First-principles data

compound; space group; case; method; remark; result
monoclinic Ca2AgSn3; Cm; -; r²SCAN; metallic, and in good metals electrons carry most of the heat; "Pugh's ductility index (B/G) 3.43; vl 3.43 km s⁻¹; transverse speed of sound 1.57 km s⁻¹; mean acoustic wave velocity 1.77 km s⁻¹; Debye temperature 177 K; minimum lattice thermal conductivity κ_min 0.41 W/m-K"
orthorhombic Pd6Ag5Te; Immm; -; r²SCAN; -; "Te 5p electron count per atom (filled states) 3.9; band center ε_5p − EF of occupied Te states -5.46 eV"
rhombohedral KPrS2; R-3m; at T = 300 K; r2SCAN+rVV10; -; "50% thermal conductivity accumulation frequency 66 cm^-1; 90% thermal conductivity accumulation frequency 123 cm^-1"
monoclinic (NH4)2Mn(SO4)F3; P2_1/c; -; r2SCAN+U+rVV10; -; "effective mass of holes at 7° to the a-axis 3.0 mₑ; hole eff. mass (7° from ab-plane normal) 25 mₑ"
YGaH6; Fm-3m; -; PBEsol; -; mean atomic volume 14.1 Å^3/atom
Ge39Si10Te31Se20 glass; -; -; r²SCAN; a learned potential made the glass; static dielectric constant 18.580
monoclinic SrSb2O4; C2/m; conduction electrons; r2SCAN + SOC; -; "S at carrier concentration 1e+18 cm⁻³ and T = 900 K -796 μV/K; S at carrier concentration 1e+19 cm⁻³ and T = 900 K -598 μV/K; S at carrier concentration 1e+20 cm⁻³ and T = 900 K -401 μV/K; S at carrier concentration 1e+21 cm⁻³ and T = 900 K -210 μV/K"
tetragonal Hf2FeRu; P4/mmm; -; r2SCAN + SOC; -; Fe orbital magnetic moment (spin quantization axis along c) 0.017 Bohr magnetons
hexagonal Rb2BO3; P6_3/mmc; -; HSE06; -; highest O on-site moment magnitude within atom-centered spheres 0.23 Bohr magnetons
cubic K4UNb3O12; Im-3m; -; r2SCAN+U; -; "energy above hull (E_hull) 33 meV atom⁻¹; density 5.30 g cm⁻³"
rhombohedral TaNbC2; R-3m; -; isotropic Eliashberg theory in r2SCAN; -; superconducting transition temperature from isotropic Eliashberg theory 12.6 K
monoclinic HfO2; P21/c; Sc on Hf's site next to Sn on Hf's site; PBE0; -; "(2+/0) CTL above the VBM 0.57 eV; (0/-) CTL above the VBM 0.93 eV; (-/3-) CTL above the VBM 5.08 eV"
tetragonal La2AgZn4Ge3; P-4m2; -; r²SCAN; -; "plasma frequency 2.89 eV; √⟨v_F²⟩ 5.77 ×10⁵ m/s; resistivity–mean free path product (ρλ) 37.4 ×10⁻¹⁶ Ω m²; lowest plasma frequency ωp 1.23 eV; ħω_p (max) 3.43 eV; ρλ product along the best axis 27.4 ×10⁻¹⁶ Ω m²"
orthorhombic SrTb2Se4; Pnma; -; r2SCAN+rVV10; -; "average QTAIM atomic volume of Sr 19.6 Å³; average QTAIM atomic volume of Tb 16.9 Å³; average QTAIM atomic volume of Se 35.0 Å³"
AuInSe2; R-3m; wavelength: 248; HSE06 with independent particles; -; "optical absorption coefficient at 248 nm (HSE06 bands) 83.61 per μm; ε∞ (HSE06-IPA) 7.17"
orthorhombic Sr3Al2P4; Pnnm; at T = 300 K; r2SCAN+rVV10; -; "median phonon group velocity (heat-carrying modes, minimum-κ direction) 2.4 km s⁻¹; κ-weighted median phonon lifetime for transport along the least conductive direction 15 ps"
orthorhombic Ca2Ni5Ga4; Fmmm; -; r²SCAN; -; "Ni 3d electron count per atom (filled states) 8.9; band center ε_3d − EF of occupied Ni states -1.90 eV; Ga 4s electron count per atom (filled states) 1.3; band center ε_4s − EF of occupied Ga states -6.82 eV; Ga 4p electron count per atom (filled states) 2.6; band center ε_4p − EF of occupied Ga states -3.14 eV"
Cs2S2O6; P63mc; -; r²SCAN; -; "Frohlich constant for electrons 6.22; Fröhlich α (holes) 11.4; average LO phonon energy 24 meV"
tetragonal Sr2MgCu4Sn3; P-4m2; -; r²SCAN; -; "unscreened free-carrier plasma energy ħω_p 4.58 eV; unscreened plasma energy (minimum over polarisation directions) 4.30 eV; lowest bulk plasmon energy 12.37 eV; −ε1/ε2 at 633 nm 0.33; fraction of incident sunlight absorbed by an opaque specimen 40 %; luminous transmittance of a 10 nm thick film 37 %"
hexagonal Zr6PtSi2; P-62m; -; r²SCAN; -; "R at λ = 450 nm 52 %; R at λ = 550 nm 56 %; R at λ = 633 nm 59 %; R at λ = 650 nm 59 %"
SrPuN2; P63/mmc; -; r2SCAN shifted to the HSE06 gap; -; "calculated onset energy in excess of the band gap Eg 0.00 eV; direct optical absorption onset E_onset at 10 μm⁻¹ 1.88 eV; linear absorption coefficient (direct transitions, 589 nm) 23 per μm; photovoltaic efficiency limit of a 0.5 μm film from direct optical transitions 33.3 %"
tetragonal GdZnSn2; P4/nmm; -; r²SCAN; -; "elastic stiffness constant C11 120 GPa; elastic stiffness constant C12 46.0 GPa; elastic stiffness constant C13 43.4 GPa; elastic stiffness constant C33 86.1 GPa; elastic stiffness constant C44 37.1 GPa; elastic stiffness constant C66 57.4 GPa"
orthorhombic CuMg3O4; Cmmm; -; r2SCAN+U; -; Curie–Weiss temperature -16 K
orthorhombic Sc6GeS4; Cmcm; -; r²SCAN; -; DOS(EF) 0.48 per eV per atom